At the DFT (r2SCAN) level, Cu 2p core electrons in Cu2 S3 Si1 (space group Cmc2₁, orthorhombic) (reference: copper, in space group 225) shows a core-level-to-VBM binding energy difference of 932.51 eV, a shift in binding energy of -0.19 eV, a ΔBE (initial-state contribution) of -1.22 eV and a final-state part of the XPS binding energy shift of 1.03 eV.